First-principles data

Within r²SCAN+U, Cs2KV3F12 (space group P-1) is found to have an elastic stiffness C45 of 4.0 GPa, an elastic stiffness C46 of 0.4 GPa and an elastic stiffness C56 of 2.2 GPa.
TlCrMoF6 (thallium chromium molybdenum fluoride) (space group No. 15) was studied in r²SCAN+U, where its 6s orbital population per Tl atom (occupied states) equals 1.9, its DOS-weighted average of E − E_VBM over occupied Tl 6s states equals -4.32 eV, its 6p orbital population per Tl atom (occupied states) equals 0.3, its DOS-weighted average of E − E_VBM over occupied Tl 6p states equals -6.15 eV, its 3d orbital population per Cr atom (occupied states) equals 4.3 and its DOS-weighted average of E − E_VBM over occupied Cr 3d states equals -1.67 eV.